Simulation summary

r2SCAN run on La2Sc3In4 (No. 14) finished: net spin moment = 0.0 μB/atom